Q: What does HSE give for YGa₂ in P6/mmm, No. 191?
A: The unit-cell volume (3 atoms) is 62.98 Å³.